Simulation summary

DFT-r2SCAN predicts that a (110)-oriented surface of YAg (space group Pm-3m) (top layer YAg, then YAg) has a surface relaxation Δz of the outer Y atoms (relative to the slab center, outward positive) of 0.02 Å and a surface relaxation Δz of the outer Ag atoms (relative to the slab center, outward positive) of -0.22 Å.